First-principles data

crystal & space group & functional & largest sphere-integrated spin magnetic moment (4f moments omitted) [Bohr magnetons] & mean spin splitting ⟨ΔE_s⟩ of the filled bands (topmost 1 eV) [eV] & splitting between spin-up and spin-down bands averaged over the bottom 1 eV of empty states [eV] & energy change from the most favourable altermagnetic order to the most favourable competing order [meV per magnetic atom] \\
\hline
Sr2HoCu2GaO7 & Ima2 & r²SCAN+U & 0.59 & 0.007 & 0.003 & 0.0 \\